Hf2Se3 (hafnium selenide) [#11]; r²SCAN; shear modulus: 36.5 GPa; Young's modulus: 91.3 GPa; Poisson ratio: 0.25; density: 8.49 g/cm³; hydrostatic bulk modulus: 58.4 GPa; universal anisotropy index: 0.82
intermetallic UNi5 [#216], +1.5% (111) biaxial strain; PBEsol (remark: without LO-TO splitting); highest zone-center phonon: 405 cm⁻¹
Cu2UO2(PO4)2 [#12]; HSE06; calculated least direct gap: 4.17 eV; calculated band gap with spin-orbit coupling: 3.95 eV
C8H12N2O4 [#2]; r2SCAN+rVV10; electrons per atom (filled shells, C 2p): 2.6; band centre from the valence band top (filled shells, C 2p): -4.73 eV; electrons per atom (filled shells, H 1s): 0.6; band centre from the valence band top (filled shells, H 1s): -5.07 eV; electrons per atom (filled shells, O 2p): 4.7; band centre from the valence band top (filled shells, O 2p): -3.14 eV
Zr5Sn3B [P63/mcm]; r²SCAN; mean Bader basin volume (Zr): 16.0 Å³; mean Bader basin volume (Sn): 29.5 Å³; mean Bader basin volume (B): 15.7 Å³
BaSrYBiO6 [#16]; r2SCAN shifted to the HSE06 gap; refractive index at long wavelengths: 1.99; electronic permittivity: 3.96; refractive index at 589 nm: 2.04; birefringence at long wavelengths: 0.005; birefringence at 589 nm: 0.005; Abbe number: 26
L12 trinickel silicide; r²SCAN (remark: without LO-TO splitting); highest zone-center phonon: 338 cm⁻¹
intermetallic Ta2WTi [#225]; vdW-DF-cx; calculated band gap: 0.00 eV
intermetallic Pd3AuZn4 [#123]; LDA; volume: 13.6 Å³ per atom
matlockite-type EuIF; r2SCAN+rVV10 shifted to the HSE06 gap; refractive index at 589 nm (across c): 2.00; refractive index at 589 nm (along c): 1.92
intermetallic Ce3Ga [#221]; r²SCAN; plasma frequency: 2.83 eV; rms Fermi velocity: 2.24 ×10⁵ m/s; resistivity times mean free path: 17.7 ×10⁻¹⁶ Ω m²; spin polarisation of current: -55 %
Cs4NaU3O12 (cesium sodium uranium oxide) [#229]; r²SCAN; magnetisation: 0.033 T; spin polarisation at Fermi level: -95 %
half-Heusler titanium nickel tin [#216]; HSE06; calculated band gap: 0.60 eV
TaNb2Ru2N5 (tantalum niobium ruthenium nitride) [#156]; SevenNet-l3i5 (machine-learned potential); volume: 10.8 Å³ per atom
KNa2Ag3Cl6 [C2/m]; r2SCAN+rVV10; quadrupole coupling size (Na): 0.239 MHz; highest NQR line (Na): 0.123 MHz
MgAu2SnS4 (magnesium gold tin sulfide) [#3], (10-1) surface; r²SCAN; surface energy: 0.30 J/m²
Rb2MnSnBr6 [Fm-3m]; HSE06; sizes of the largest moments within atomic spheres (Mn): 4.51 μB
B3N2P [#42], at a pressure of 3 GPa; r2SCAN+D3(BJ); volume: 10.7 Å³ per atom
Fr2LiCrCl6 (francium lithium chromium chloride) [#164]; r2SCAN+U+rVV10; mean Bader charge (Fr): 0.89 e; mean Bader charge (Li): 0.90 e; mean Bader charge (Cr): 1.66 e; mean Bader charge (Cl): -0.72 e
Sr3Mg2Cu2Sb4 (strontium magnesium copper antimonide) [#164]; HSE06+SOC; undoped Seebeck coefficient (300 K): 346 μV/K; undoped Seebeck coefficient (600 K): 153 μV/K; undoped Seebeck coefficient (900 K): 90 μV/K
Pb3Fe2(PO4)4 [#14]; r2SCAN+U; energy above hull: 0.0 meV/atom; density: 5.39 g/cm³; formation energy with spin-orbit coupling: -2.161 eV/atom
CuSe3Br [#53]; r2SCAN shifted to the HSE06 gap; refractive index at 589 nm (along a): 3.20; refractive index at 589 nm (along b): 2.51; refractive index at 589 nm (along c): 3.05
ordered GaSe0.5S0.5 [#164]; HSE06; calculated least direct gap: 2.26 eV; calculated band gap with spin-orbit coupling: 2.12 eV
tetragonal Si3Ge(110) [diamond structure (100)]/rhombohedral BiI3(0001) interface; r2SCAN+rVV10; shortest distance across: 2.53 Å; interface dipole: -0.24 eV